Computed values

When Tl3La2CeS6 (C2/m, monoclinic) is calculated with r²SCAN+rVV10, the CBM effective mass is 8.70 m0. We ran MVS on triclinic tetrathiafulvalene (C6H4S4) (at 1.5 gigapascals) (remark: doubtful) and found that its CBM effective mass is 2.57 m0. When LiCrW2O8 (C2/c) is calculated with r²SCAN+U, the CBM effective mass is 3.60 m0. We ran vdW-DF3-opt2 on C2N2 (Pbca, orthorhombic) and found that its CBM effective mass is 2.37 m0. We ran r2SCAN on MgIn2O4 (P4122) and found that its CBM effective mass is 0.26 m0. We ran M06-SX on In4C2SSe (I-4, tetragonal) and found that its CBM effective mass is 0.10 m0. When YTlPbI6 (P312) is calculated with HSE06 (remark: doubtful), the CBM effective mass is 1.75 m0. When CsTl2SbCl6 (R3, rhombohedral) is calculated with r²SCAN+rVV10, the CBM effective mass is 1.70 m0. When Al2PBi (I-42d) is calculated with PBEsol, the CBM effective mass is 0.31 m0. We ran r2SCAN on YSb5O12 (R-3m, rhombohedral) and found that its CBM effective mass is 1.50 m0. When LiN3 (R-3m) is calculated with PBEsol, the CBM effective mass is 1.64 m0. We ran r²SCAN+U+rVV10 on CsTmMnCl6 (P312, trigonal) and found that its CBM effective mass is 6.00 m0.